r2SCAN+rVV10 with HSE06 band edges gives Ag2GeTeS2 (space group Imm2) a p-type doping limit above the VBM of -0.32 eV and an n-type doping limit below the CBM of -0.01 eV.

r2SCAN with HSE06 band edges predicts that cubic Mg3HgS4 (space group P-43m) has a p-type doping limit above the VBM of 0.45 eV and an n-type doping limit below the CBM of -0.03 eV.

r2SCAN with HSE06 band edges gives β-B2O3 (remark: only lower bounds) a p-type doping limit above the VBM of 1.10 eV and an n-type doping limit below the CBM of 3.93 eV.

r2SCAN with HSE06 band edges gives trigonal Na14Cd2O9 (space group P-3) a p-type doping limit above the VBM of 1.07 eV and an n-type doping limit below the CBM of -0.04 eV.

r2SCAN with HSE06 band edges predicts that orthorhombic MgZn2O3 (space group Imm2) has a p-type doping limit above the VBM of -0.03 eV and an n-type doping limit below the CBM of -1.63 eV.

r2SCAN+rVV10 with HSE06 band edges gives AgAl3As2Te2 (space group P-4m2) a p-type doping limit above the VBM of -0.27 eV and an n-type doping limit below the CBM of 1.01 eV.